r²SCAN-L run on antifluorite K₂Te, +4.5% uniaxial strain along [001], other dimensions held finished: calculated E_g^dir = 2.333 eV
HSE06 run on GeH₂Se (Cm, No. 8) finished: calculated E_g^dir = 3.188 eV
HSE06 run on SrAuF₅ (strontium gold fluoride) (P1̄, No. 2) finished: calculated E_g^dir = 4.211 eV
vdW-DF3-opt1 run on tetragonal S₂Si (I4̄2d, No. 122), -1.6% biaxial strain in the (001) plane finished: calculated E_g^dir = 3.169 eV
PBEsol+D3(BJ) run on HLiMgSe (R3̄m, No. 166) finished: calculated E_g^dir = 3.324 eV
M06-SX run on Mg₂V₂O₇ (magnesium vanadium oxide) (P1̄, No. 2) finished: calculated E_g^dir = 5.270 eV
HSE06 run on Ba2SnGeO6 (P4/mmm) finished: calculated E_g^dir = 2.108 eV
HSE03 run on SbSeCl (C2/m) finished: calculated E_g^dir = 1.899 eV
GW (G0W0@HSE06) run on Sn₂HfF₈ (tin hafnium fluoride) (C2/m, No. 12) finished: calculated E_g^dir = 6.970 eV
HSE06 run on Br₄Cl₂Cs₂Se (I4/mmm, No. 139) finished: calculated E_g^dir = 3.157 eV
SCAN0 run on ZnAl₂Te₄ (zinc aluminum telluride) (P4̄2m, No. 111) finished: calculated E_g^dir = 3.190 eV
PBEsol run on ClF₇Mg₄ (Pm, No. 6) finished: calculated E_g^dir = 4.304 eV
HSE06 run on KAgO₂ (potassium silver oxide) (Pmmm, No. 47), -3% biaxial strain in the (001) plane, other dimensions held finished: calculated E_g^dir = 2.998 eV, reciprocal of the direction-averaged inverse hole effective mass = 1.619 m₀, E_strain = 15.53 meV per atom, average in-plane stress (tensile positive) = -5.241 GPa
SCAN+rVV10 run on BaILiO₆Sr (R3, No. 146) finished: calculated E_g^dir = 2.863 eV
HSE12 run on ordered Mg₀.₂₅Cd₀.₇₅Se (P4̄m2, No. 115) finished: calculated E_g^dir = 2.228 eV
WC run on Br₂Li₅N (Immm, No. 71), +3% biaxial strain in the (001) plane finished: calculated E_g^dir = 2.158 eV
r²SCANh run on As₃B₂Ga (Imm2, No. 44) finished: calculated E_g^dir = 1.602 eV
DD-r²SCANH run on F (C2/m), at 1.5 GPa finished: calculated E_g^dir = 11.06 eV
GW (G0W0@HSE06) run on SnBrI (Pnma), +1% biaxial strain in the (001) plane finished: calculated E_g^dir = 3.657 eV
HSE06 run on RbLi₂Sb (rubidium lithium antimonide) (R3̄m, No. 166) finished: calculated E_g^dir = 1.153 eV, reciprocal of the direction-averaged inverse hole effective mass = 0.323 m₀
HSEsol run on ScCuSe₂ (scandium copper selenide), (110)-oriented slab, about 11 Å thick (on the ordered crystal's own axes), with S for the outermost Se finished: calculated E_g^dir = 2.132 eV
HISS run on MgCuGaSe3 (Cm) finished: calculated E_g^dir = 1.790 eV
rev-vdW-DF2 run on YAlI₄ (yttrium aluminum iodide) (C2/m, No. 12), on the lattice of YGaI4 finished: calculated E_g^dir = 0.452 eV
B1WC run on Y₂ZnTiO₆ (yttrium zinc titanium oxide) (R3̄, No. 148) finished: calculated E_g^dir = 4.758 eV